- ordered InP₀.₃₇₅As₀.₆₂₅ (Cm, no. 8), Pb_In center (site 6 of 6), 1 in 16: GGA-PBEsol ΔE_sub 1.17 eV
- amorphous Zn28Ga27In23Sn22 oxide: r2SCAN+rVV10 (remark: a learned potential made the glass) average Born effective charge of Ga 2.96 e, average Born effective charge of In 3.25 e, average Born effective charge of O -2.06 e, average Born effective charge of Sn 3.98 e, average Born effective charge of Zn 2.16 e
- HI₂Pu (R3m, no. 160): r2SCAN+rVV10 energy above the convex hull 0.0 meV/atom, crystal binding energy relative to isolated atoms 3.46 eV/atom, crystallographic density D_x 7.46 g cm⁻³, DFT+SOC formation energy -1.191 eV/atom
- Li₂O₄PTl (I4̄2m, no. 121): HSE computed minimum direct energy gap 4.610 eV, elastic tensor component C11 88.29 GPa, elastic tensor component C12 73.67 GPa, elastic tensor component C13 38.31 GPa, elastic tensor component C33 90.88 GPa, elastic tensor component C44 -7.17 GPa
- AlGaTaZn (I4̄m2, no. 119): r²SCAN absorptive part of the interband relative permittivity at 0.5 eV 16, absorptive part of the interband relative permittivity at 0.75 eV 12, absorptive part of the interband relative permittivity at 1 eV 15, absorptive part of the interband relative permittivity at 1.25 eV 18, absorptive part of the interband relative permittivity at 1.5 eV 13, absorptive part of the interband relative permittivity at 2 eV 14
- SrBiO3 (P21/c), O vacancy, site 4e at 0.23 0.69 0.45, in equilibrium with the phases into which the crystal would decompose: r2SCAN with HSE06 band edges (remark: further charges may be stable) formation energy at the VBM for charge state +2 -0.03 eV, formation energy at the VBM for charge state 0 1.08 eV, formation energy at the VBM for charge state -2 3.39 eV
- MgNpO₆Ru (P321, no. 150): r²SCAN crystallographic density D_x 7.25 g cm⁻³, energy relative to competing phases 44 meV/atom, crystal binding energy relative to isolated atoms 5.64 eV/atom
- Ta3SnO8 (P2): GGA-PBEsol reflectance R at λ = 589 nm 20.05 %, refractive index at 589 nm 2.548, extinction coefficient at 589 nm 0.400, refractive index at 193 nm 1.872
- B₃Co₁₀Fe (Fm3̄m, no. 225): r2SCAN, Reuss's bound at 300 K bulk modulus (Reuss bound) at 300 K calculated with r²SCAN 213.0 GPa
- Cr₃W (P4/mmm, no. 123): r²SCAN formation energy per atom 0.14 eV/atom
- C₂₂H₄₂ (P1̄, no. 2): r2SCAN+rVV10 C24 3.4 GPa, C25 2.1 GPa, C26 -0.2 GPa, C34 4.5 GPa, C35 0.9 GPa, C36 3.1 GPa
- NaPtO3 (R-3): r²SCAN mean atoms-in-molecules (AIM) charge on Na 0.89 e, mean atoms-in-molecules (AIM) charge on Pt 1.81 e, mean atoms-in-molecules (AIM) charge on O -0.90 e
- MnRh8Pt2 (C2/m): r²SCAN N(E_F) with SOC 1.26 per eV per atom, E_coh with spin-orbit coupling 5.15 eV/atom
- Ba₈Pt₂RhZn (P2/m, no. 10): r²SCAN formation energy per atom -0.43 eV/atom
- AlGeHSr (P3m1, no. 156): r2SCAN shifted to the HSE06 gap zero-frequency electronic refractive index 3.33, high-frequency dielectric constant 11.1, refractive index at 589 nm 4.17, long-wavelength birefringence 0.345, Δn at 589 nm 0.561, direct optical absorption onset E_onset at 1 μm⁻¹ 1.78 eV
- SrCaZn2Sn2 (P-3m1): r²SCAN electric field gradient asymmetry η at the zinc nucleus 0.00, absolute value of eQV_zz/h at the zinc nucleus 28.9 MHz, frequency of the uppermost Zn NQR line 8.66 MHz, V_zz at the Sn nucleus -4.30 ×10²¹ V/m², electric field gradient asymmetry η at the tin nucleus 0.00
- R-niobium(V) oxide, Mo_Nb center: r2SCAN with HSE06 band edges (remark: further charges may be stable) no. of unpaired electrons for defect charge +1 0.00, no. of unpaired electrons for defect charge 0 1
- ordered ZnTe₀.₇₅Se₀.₂₅ (P4̄3m, no. 215): r2SCAN+rVV10 crystallographic density D_x 5.63 g cm⁻³, energy relative to competing phases 18 meV/atom, crystal binding energy relative to isolated atoms 2.71 eV/atom
- CeHgO₈V₂ (I4̄m2, no. 119): r²SCAN computed direct band gap 1.95 eV, bandgap calculated with spin–orbit coupling (SOC) 1.72 eV
- Cl₂Mn₃O₈Sr₄ (I4/mmm, no. 139), at 600 K: r2SCAN+U+rVV10 phonon thermal conductivity along the a axis 3.7 W/(m·K), lattice thermal conductivity along [010] 3.7 W/(m·K), κ_L along c 1.1 W/(m·K)
- Rb2VBr4Cl2 (I4/mmm): r2SCAN+U+rVV10 energy above the convex hull 8 meV/atom, crystallographic density D_x 3.85 g cm⁻³
- B₂Ni₈Si (C2/m, no. 12): r²SCAN (remark: metallic, and in good metals electrons carry most of the heat) ratio of bulk to shear moduli (K/G) 4.77, longitudinal sound velocity 6.15 km/s, transverse sound velocity 2.49 km/s, average sound velocity 2.82 km/s, Debye characteristic temperature 393 K, minimum lattice thermal conductivity 1.4 W/(m·K)
- Li₂Se₃Sn (Cc, no. 9), V_Se center, site 4a at 0.12 0.1 0.37: r2SCAN+rVV10 with HSE06 band edges (remark: further charges may be stable) full width at half maximum of the emission band at 300 K for electron capture at charge +1 0.46 eV
- NiAs-type titanium monoantimonide: r²SCAN modulus of rigidity 47.9 GPa, Young's modulus 123 GPa, ν 0.28, crystallographic density D_x 6.39 g cm⁻³, bulk modulus B 94.8 GPa, Ranganathan–Ostoja-Starzewski anisotropy index 2.0